First-principles data

* VKP<sub>2</sub>O<sub>7</sub> (P2<sub>1</sub>/c): r2SCAN+U electron effective mass 10.00 m_0
* V3Ta2Al (P4/mmm): HSE06 theoretical energy band gap 0.0 eV
* WNb<sub>2</sub>Si<sub>6</sub> (C222): r²SCAN plasma energy 2.78 eV, rms Fermi velocity ⟨v_F²⟩^(1/2) 3.86 ×10⁵ m/s, bulk resistivity × electron mean free path 28.2 ×10⁻¹⁶ Ω m², smallest intraband plasma frequency 2.18 eV, ħω_p (max) 3.44 eV, product of resistivity and electron mean free path along the most favourable axis 22.6 ×10⁻¹⁶ Ω m²
* TaGaBaRaO<sub>6</sub> (1 0 0) (F-43m): r²SCAN surface energy γ 1.2 J/m^2
* 6H-SiC (000-1)/YCu<sub>5</sub> interface: r²SCAN interface energy 1.25 J/m^2
* niobium indium carbide (Nb<sub>2</sub>InC) (P-3m1): r²SCAN ΔH<sub>f</sub> -0.4 eV/atom
* Ru<sub>2</sub>MgSrO<sub>8</sub> (P-3m1): r²SCAN mean-field ordering temperature 19 K, Curie–Weiss temperature -58 K, magnon bandwidth W 9.9 meV, highest magnon speed 6.4 km/s, slowest magnon speed 0.44 km/s
* YB<sub>2</sub>C<sub>2</sub> (1 0 3) (I4/mcm): r²SCAN surface energy γ 1.9 J/m^2
* AlIn<sub>2</sub>As<sub>3</sub> (I-4m2), As<sub>i</sub>, optimal growth conditions for forming the defect: r2SCAN+rVV10 with HSE06 band edges defect formation enthalpy with the Fermi energy at midgap 2.82 eV
* Ti3NbGa2N2 (P3m1): SevenNet-0 (machine-learned potential) softest optical mode frequency at q = 0 (negative if unstable) 60.34 cm⁻¹
* titanite-type CaGe<sub>2</sub>O<sub>5</sub> (C2/c), H<sub>i</sub>, optimal growth conditions for forming the defect: r2SCAN with HSE06 band edges defect formation enthalpy with the Fermi energy at midgap 0.30 eV
* RbC8 (Fddd): r2SCAN + spin-orbit coupling (remark: The undoped crystal's own electrons and holes change the coefficient by 10 μV/K or more up to 10²¹ per cm³ at 300 K, up to 10²¹ at 600 K and up to 10²¹ at 900 K, and the second set's often at heavier doping and lower temperature too. Those values, of which some even have their sign reversed, hang on the overlap, and on giving electrons and holes the same relaxation time. r2SCAN can close a real gap. HSE06 gives these bands no gap) intrinsic σ/τ along the a axis at room temperature 470 ×10¹⁸ per Ω m s, intrinsic σ/τ along the a axis at 600 K 470 ×10¹⁸ per Ω m s, intrinsic σ/τ along the a axis at 900 K 470 ×10¹⁸ per Ω m s, relaxation-time-normalized electrical conductivity of the undoped crystal parallel to the b axis at room temperature 470 ×10¹⁸ per Ω m s, relaxation-time-normalized electrical conductivity of the undoped crystal parallel to the b axis at 600 K 470 ×10¹⁸ per Ω m s, relaxation-time-normalized electrical conductivity of the undoped crystal parallel to the b axis at 900 K 470 ×10¹⁸ per Ω m s